monoclinic Ru4Y5Si14 (P2_1/c, monoclinic) by r²SCAN => resistivity times mean free path along worst axis 60.1 ×10⁻¹⁶ Ω m²
hexagonal FeHf6Te2 (P-62m, hexagonal) by r²SCAN => resistivity times mean free path along worst axis 65.5 ×10⁻¹⁶ Ω m², spin polarisation of current 7 %
MnRhAu2 (P4/mmm) by r²SCAN => resistivity times mean free path along worst axis 12.6 ×10⁻¹⁶ Ω m²
orthorhombic Mg6LaSr (Amm2, orthorhombic) by r²SCAN => resistivity times mean free path along worst axis 19.4 ×10⁻¹⁶ Ω m²
YNiGe (Imm2) by r²SCAN => resistivity times mean free path along worst axis 51.4 ×10⁻¹⁶ Ω m²
monoclinic Al3Cu7 (C2/m, monoclinic) by r²SCAN => resistivity times mean free path along worst axis 9.52 ×10⁻¹⁶ Ω m²
ZrTeSeS (P21/m) by r²SCAN+rVV10 => resistivity times mean free path along worst axis 879 ×10⁻¹⁶ Ω m²
tetragonal Fe4Nb5Si4 (I4/m, tetragonal) by r²SCAN => resistivity times mean free path along worst axis 31.2 ×10⁻¹⁶ Ω m²
Ca5Mg2Ga (Pbam) by r²SCAN => resistivity times mean free path along worst axis 28.3 ×10⁻¹⁶ Ω m²
tetragonal Ga4Ti2Sc (I4/mmm, tetragonal) by r²SCAN => resistivity times mean free path along worst axis 20.7 ×10⁻¹⁶ Ω m²
ScIrSi (Pnma) by r²SCAN => resistivity times mean free path along worst axis 63.0 ×10⁻¹⁶ Ω m²
rhombohedral Fe9Sc2La (R-3m, rhombohedral) by r²SCAN => resistivity times mean free path along worst axis 30.9 ×10⁻¹⁶ Ω m², spin polarisation of current 27 %
orthorhombic RhFeCr2N (Pmm2, orthorhombic) by r²SCAN => resistivity times mean free path along worst axis 27.1 ×10⁻¹⁶ Ω m²
tetragonal CoErC (P4_2/mmc, tetragonal) by r²SCAN => resistivity times mean free path along worst axis 83.2 ×10⁻¹⁶ Ω m²
monoclinic Nb2Ta2Ti3 (C2/m, monoclinic) by r²SCAN => resistivity times mean free path along worst axis 16.6 ×10⁻¹⁶ Ω m²
hexagonal AlNi12V3 (P-6m2, hexagonal) by r²SCAN => resistivity times mean free path along worst axis 33.4 ×10⁻¹⁶ Ω m², spin polarisation of current 41 %
orthorhombic Co2Y3 (Pnnm, orthorhombic) by r²SCAN => resistivity times mean free path along worst axis 66.8 ×10⁻¹⁶ Ω m², spin polarisation of current -35 %
monoclinic PdNi2Y8 (C2/m, monoclinic) by r²SCAN => resistivity times mean free path along worst axis 31.9 ×10⁻¹⁶ Ω m², spin polarisation of current 15 %
tetragonal Cu4Pt5Co (P4/mmm, tetragonal) by r²SCAN => resistivity times mean free path along worst axis 15.7 ×10⁻¹⁶ Ω m², spin polarisation of current 24 %
Zn3Sn (P-1) by r²SCAN => resistivity times mean free path along worst axis 31.0 ×10⁻¹⁶ Ω m²
orthorhombic IrOF2 (Pca2_1, orthorhombic) by r²SCAN+rVV10 => resistivity times mean free path along worst axis 730 ×10⁻¹⁶ Ω m², spin polarisation of current -47 %
orthorhombic GaAg2MgSr (Imm2, orthorhombic) by r²SCAN => resistivity times mean free path along worst axis 14.0 ×10⁻¹⁶ Ω m²
monoclinic Sn4PdP2 (P2/m, monoclinic) by r²SCAN+rVV10 => resistivity times mean free path along worst axis 50.8 ×10⁻¹⁶ Ω m²
Zr3Ru4In (R-3m) by r²SCAN => resistivity times mean free path along worst axis 17.2 ×10⁻¹⁶ Ω m²
orthorhombic Ga2CuPd8 (Immm, orthorhombic) by r²SCAN => resistivity times mean free path along worst axis 15.0 ×10⁻¹⁶ Ω m²
trigonal CoCu2Ac3O9 (P-3m1, trigonal) by r²SCAN+U => resistivity times mean free path along worst axis 115 ×10⁻¹⁶ Ω m²
LaMnRu (Imma) by r²SCAN => resistivity times mean free path along worst axis 34.5 ×10⁻¹⁶ Ω m²
monoclinic Pt2RhLa2Ca2 (C2/m, monoclinic) by r²SCAN => resistivity times mean free path along worst axis 26.1 ×10⁻¹⁶ Ω m²
CoRhPt (I4mm) by r²SCAN => resistivity times mean free path along worst axis 12.6 ×10⁻¹⁶ Ω m², spin polarisation of current 27 %
YNi2Al10 (Cmcm) by r²SCAN => resistivity times mean free path along worst axis 23.7 ×10⁻¹⁶ Ω m²
hexagonal NbTiGeC (P-6m2, hexagonal) by r²SCAN => resistivity times mean free path along worst axis 19.3 ×10⁻¹⁶ Ω m²
Ti2MoSi6 (C222) by r²SCAN => resistivity times mean free path along worst axis 24.3 ×10⁻¹⁶ Ω m²